According to PBE, Cs2RbLaCl6 (Fm-3m) has a volume of the unit cell of 1669 Å³ and a number of formula units Z of 4.
At the r2SCAN+D3(BJ)-ATM level, ordered LaIn0.5Ga0.5 (Fm-3m, No. 225) shows a volume of the unit cell of 457.8 Å³, a number of atoms in the cell of 16 and a volume per atom of 28.61 Å³.
According to r2SCAN, ordered K0.5Na0.5Br (P-3m1, No. 164) has a volume of the unit cell of 123.6 Å³, a number of atoms in the cell of 4 and a volume per atom of 30.90 Å³.
At the r2SCAN+D4 level, blue gold (In2Au) shows a volume of the unit cell of 280.1 Å³ and a number of formula units Z of 4.
According to PBE, Sn2PdAg5 (Pmm2, No. 25) has a volume of the unit cell (8 atoms) of 150.5 Å³ and a volume per atom of 18.81 Å³.
According to r2SCAN+rVV10, TiCs4GeO6 (Cmc21, No. 36) has a volume of the unit cell (Z = 4) of 1033 Å³ and a volume per atom of 21.52 Å³.
At the r2SCAN level, AlCuLa6 (I4/mmm, No. 139) shows a volume of the unit cell of 518.2 Å³ and a number of formula units Z of 2.
According to AM05, delafossite InCuO2 (R-3m, No. 166) has a volume of the unit cell (hexagonal axes, 12 atoms) of 164.9 Å³.
At the LAK level, tetragonal BiOI shows a volume of the unit cell (Z = 2) of 160.1 Å³.
According to PBE, NiPdPt2Si4 (Pm, No. 6) has a volume of the unit cell (Z = 1) of 116.1 Å³.
At the r2SCAN level, ordered Hf0.5Zr1.5ZnIn (I4mm, No. 107) shows a volume of the unit cell (16 atoms) of 319.3 Å³.
According to r2SCAN+rVV10, AgTlRb2Cl6 (Fm-3m, No. 225) has a volume of the unit cell (Z = 4) of 1136 Å³.
At the PBEsol level, AuSrSeF (P4/nmm, No. 129) shows a volume of the unit cell (Z = 2) of 154.2 Å³.
At the MACE-MPA-0 (machine-learned potential) level, Ag2CaGeSi (I4mm, No. 107) shows a volume of the unit cell (10 atoms) of 203.1 Å³.
At the r2SCAN+rVV10 level, GaNaCl4 (P212121, No. 19) shows a volume of the unit cell of 596.4 Å³, a number of formula units Z of 4 and a volume per atom of 24.85 Å³.
According to LDA, ordered RbIn0.5Ga0.5H2 (Amm2, No. 38) has a volume of the unit cell of 316.7 Å³ and a number of atoms in the cell of 16.
According to LDA, ordered CaCd0.5Zn1.5Te3 (P3m1, No. 156) has a volume of the unit cell (12 atoms) of 388.2 Å³ and a volume per atom of 32.35 Å³.
At the r2SCAN level, ordered Cs0.75Rb0.25AlCl4 (P-4, No. 81) shows a volume of the unit cell of 799.7 Å³ and a number of atoms in the cell of 24.
According to r2SCAN, ordered YFe2Sn0.5Si1.5 (Amm2, No. 38) has a volume of the unit cell of 337.8 Å³ and a number of atoms in the cell of 20.
At the AM05 level, ZnRhSc2 (P4/mmm, No. 123) shows a volume of the unit cell (Z = 1) of 68.44 Å³.
According to PBEsol, Sn2SO3 (R-3m) has a volume of the unit cell (hexagonal axes, Z = 6) of 593.9 Å³.
According to PBE, ordered CsAuBr1.5Cl1.5 (Fmm2, No. 42) has a volume of the unit cell (40 atoms) of 1405 Å³.
At the optB86b-vdW level, Hf4ZnGeC2 (P-6m2) shows a volume of the unit cell (8 atoms) of 128.2 Å³.
According to rev-vdW-DF2, Ga2AsBr (P-6m2, No. 187) has a volume of the unit cell of 251.2 Å³ and a number of formula units Z of 2.